Simulation summary

Formula	Space group	System	Theory	Result
C11H14N2O	C2/c	-	r2SCAN+rVV10	convex hull distance ΔE_hull 181 meV/atom; atomisation energy per atom 4.75 eV/atom; crystal density 1.27 g/cc
lithium copper oxide Li22Cu4O13	C2/m, No. 12	-	HSE06	computed minimum direct band gap 3.33 eV
intermetallic V3Mn2Al	P4mm, No. 99	-	r2SCAN	Curie temperature (Tc) 1750 K; magnetic transition temperature (MFA) 2560 K; paramagnetic Curie temperature θ_p -3300 K; width of the magnon spectrum 749 meV
Sc3Ni2Zn	P4/mmm	-	LDA (VWN)+SOC	density of states within about 0.2 eV of the Fermi energy 0.697 states/eV per atom
AsAuS	Pca21, No. 29	evaluated at temperature T = 600 K	r2SCAN+rVV10	lattice thermal conductivity along the a axis within a single 100 nm grain 0.54 W m⁻¹ K⁻¹; lattice thermal conductivity along the b axis within a single 100 nm grain 5.6 W m⁻¹ K⁻¹; c-axis lattice thermal conductivity of a single 100 nm grain 4.6 W m⁻¹ K⁻¹
AsCdPSn	I212121, No. 24	point defect H_i	r2SCAN+rVV10 with HSE06 band edges	transition level ε(+/0) measured from the VBM 0.74 eV; transition level ε(+/0) measured down from the CBM 0.01 eV
Cu2HgSi2Te8Zn2	P-4, No. 81	temperature: 600, bands: hse06, carriers: holes, doping: 19	r2SCAN's bands fitted to HSE06's (with spin-orbit coupling)	HSE06+SOC band gap of the bands used 1.17 eV
intermetallic Sr5Ni2Zn5	C2/m, No. 12	-	r2SCAN	bare conduction-electron plasma energy E_p 3.32 eV; lowest principal unscreened plasma frequency 2.99 eV; lowest plasmon energy 7.03 eV; −ε_1/ε_2 at 633 nm 0.57; solar-weighted absorptance of an optically thick sample 35 %; VLT (10 nm film) 37 %
intermetallic NiGa4	Im-3m, No. 229	-	r2SCAN	zz component of the Ni electric-field-gradient tensor in its principal axis system 0.00 ×10²¹ V/m²; zz component of the Ga electric-field-gradient tensor in its principal axis system -10.4 ×10²¹ V/m²; gallium electric field gradient (EFG) asymmetry parameter 0.00; modulus of the gallium nuclear quadrupole coupling e²Qq/h 43.1 MHz; Ga NQR frequency ν_NQR (highest line) 21.5 MHz
strontium bismuth oxide Sr4Bi2O	I4/mmm, No. 139	-	HSE06 + spin-orbit coupling	intrinsic a-axis thermopower at 600 K -83 uV/K; intrinsic a-axis thermopower at 900 K -50 uV/K; undoped c-axis Seebeck coefficient at 900 K 86 uV/K
K2MoF5	C2/c	-	r2SCAN+U	average Bader volume per K atom 19.7 Å^3; average Bader volume per Mo atom 13.3 Å^3; average Bader volume per F atom 16.5 Å^3
intermetallic Pd3Pt2In3	Cmmm, No. 65	-	r2SCAN	volume 16.8 Å^3/atom
magnesium indium selenide Mg3In2Se6	R3, No. 146	-	r2SCAN + spin-orbit coupling	intrinsic conductivity normalised by the relaxation time τ at 900 K 0.00060 ×10¹⁸ per Ω m s
intermetallic Zr2CuIn	P4/mmm, No. 123	-	r2SCAN	electronic DOS at the Fermi energy 0.58 per eV per atom
(C6H12N10)Cl2	P-1	-	r2SCAN+rVV10	electron DOS mass m_de 4.6 m0; effective density of states at the conduction band edge at 300 K 2.5e+20 cm⁻³; energy offset of the second conduction band from the first 2.72 eV; hole eff. mass 12 m0; m*_DOS,h 14 m0; VB effective density of states at 300 K 1.3e+21 cm⁻³
Ba2CuSn2F14	C2/c	-	r2SCAN	electron DOS mass m_de 10 m0; effective density of states at the conduction band edge at 300 K 8.4e+20 cm⁻³; separation between the lowest conduction band and the next one of the same spin 0.00 eV; opposite-spin CB edge relative to the overall CB minimum 1.82 eV; m*_DOS,h 16 m0; VB effective density of states at 300 K 1.6e+21 cm⁻³